Ag2Ba in #191 / DFT (PBEsol) / ΔH_f -0.24 eV atom⁻¹
NaGeAs3 in P21/m / r2SCAN+rVV10 / ΔH_f -0.22 eV atom⁻¹
AlIn3P2As2 in #156 / optB86b-vdW / ΔH_f -0.24 eV atom⁻¹
ZrNaBr4 in #10 / r2SCAN+rVV10 / ΔH_f -1.60 eV atom⁻¹
Ca2CdIn(OH)S4 in P-3m1 / HSEsol / ΔH_f -1.47 eV atom⁻¹
Pb2NiZr6 in #189 / r2SCAN meta-GGA / ΔH_f -0.34 eV atom⁻¹
Pb3Na2S4 in #15 / r2SCAN+rVV10 / ΔH_f -0.77 eV atom⁻¹
InPt2La2 in #65 / r2SCAN meta-GGA / ΔH_f -1.14 eV atom⁻¹